HSE06 hybrid DFT gives Be₄Te₃Se (I4̄2m, tetragonal) a conventional cell volume of 334.6 Å³ and a number of formula units Z of 2.
DFT (PBEsol) gives Ga₄Pb₃SrO₁₀ (P1, triclinic) a unit cell volume (Z = 1) of 242.5 Å³.
DFT (PBE) gives Li₂H₂OS (Pm, monoclinic) a cell volume of 68.49 Å³ and a number of formula units Z of 1.
r2SCAN+SOC predicts that TlAgS₂ (P4̄m2, tetragonal) has a unit cell volume (4 atoms) of 102.1 Å³ and a volume per atom of 25.54 Å³.
r2SCAN meta-GGA gives Pb₆InLa (Fm3̄m, cubic) a unit cell volume of 973.1 Å³ and a number of formula units Z of 4.
r2SCAN+rVV10 predicts that Co₂RbTeO₆ (C2, monoclinic) has a unit-cell volume (20 atoms) of 303.8 Å³ and a volume per atom of 15.19 Å³.
r2SCAN meta-GGA predicts that Cu₃Ca₂NaSb₃ (P6̄m2, hexagonal) has a volume of the conventional unit cell (Z = 1) of 216.6 Å³.
r2SCAN meta-GGA gives Al₄NiCu₃Se₈ (P4̄, tetragonal) a unit cell volume of 344.8 Å³ and a number of formula units Z of 1.
r2SCAN meta-GGA gives AuIrLa₃ (Cmcm, orthorhombic) a volume of the unit cell (20 atoms) of 607.8 Å³.
r2SCAN meta-GGA gives Cu₂SnIn (P6̄m2, hexagonal) a cell volume V (4 atoms) of 73.82 Å³.
DFT (PBEsol) predicts that SnGeSi6 (Cm) has a volume of the unit cell (16 atoms) of 349.3 Å³.
HSE06+D3 gives CNCl (chlorine cyanide) (Pmmn, orthorhombic) a conventional cell volume (6 atoms) of 122.8 Å³.
PET-OMAD-S (machine-learned potential) predicts that Mo₂Ti (Cmmm, orthorhombic) has a volume of the unit cell of 183.2 Å³ and a number of formula units Z of 4.
DFT (PBEsol) gives RbLiMoO4 (I-4) a unit cell volume of 257.3 Å³ and a number of atoms in the cell of 14.
MACE-MPA-0 (machine-learned potential) gives Na₂O (disodium oxide) (P3̄m1, trigonal) a unit cell volume (Z = 1) of 53.73 Å³.
HSE06 hybrid DFT gives Zr₃HfCN₃ (Pmm2, orthorhombic) a unit cell volume (8 atoms) of 96.37 Å³.
r2SCAN meta-GGA predicts that GeSb₂Te₄ (GST124) (R3̄m, rhombohedral) has a unit cell volume (hexagonal axes) of 627.5 Å³ and a number of formula units Z of 3.
r2SCAN+D3(BJ) gives Y2GeCl2 (P-3m1) a cell volume (Z = 1) of 131.1 Å³.
revTPSS gives Pd₃Pt₄Fe (I4/mmm, tetragonal) a unit cell volume (Z = 2) of 232.2 Å³.
DFT-LDA gives AlKS₂ (R3̄m, rhombohedral) a volume of the unit cell (hexagonal axes) of 233.4 Å³ and a number of atoms in the cell of 12.
DFT-LDA predicts that HgTe (F-43m) has a cell volume (8 atoms) of 268.9 Å³.
DFT (PBEsol) gives FeNb₂B₂ (P4/mbm, tetragonal) a volume of the conventional unit cell of 110.8 Å³ and a number of formula units Z of 2.
PET-OMAD-S (machine-learned potential) gives Mg₄CsAs₃ (P4/mmm, tetragonal) a cell volume V of 209.7 Å³ and a number of atoms in the cell of 8.
r2SCAN+rVV10 predicts that NpCe₃K₃S₈ (R3̄m, rhombohedral) has a unit cell volume (hexagonal axes, 45 atoms) of 1321 Å³.
r2SCAN+rVV10 predicts that Al₃NiDy₃Ge₂ (P6̄2m, hexagonal) has a cell volume V (Z = 1) of 170.2 Å³.
r2SCAN meta-GGA gives Bi₂Sr₂O₂Te₃ (C2/m, monoclinic) a volume of the unit cell of 515.5 Å³ and a number of formula units Z of 2.
r2SCAN+U predicts that CuP₂TeO₈ (P2₁/m, monoclinic) has a cell volume V of 302.6 Å³ and a number of formula units Z of 2.
r2SCAN+D3(BJ)+SOC predicts that Bi3AlSe6 (R3m) has a unit cell volume (hexagonal axes) of 805.9 Å³, a number of formula units Z of 3 and a volume per atom of 26.86 Å³.
PET-OMat-S (machine-learned potential) predicts that ordered W₀.₅Mo₀.₅Ru (P4/mmm, tetragonal) has a unit-cell volume (4 atoms) of 59.69 Å³.
DFT (PBEsol) gives NiPtCo₄ (P6̄m2, hexagonal) a volume of the conventional unit cell (Z = 1) of 68.78 Å³.
PET-OMAD-S (machine-learned potential) gives Zr₄MgN₅ (Immm, orthorhombic) a volume of the unit cell (Z = 2) of 230.8 Å³.
PBE+D3(BJ) gives CsSnBr2I (Amm2) a unit cell volume (10 atoms) of 425.9 Å³.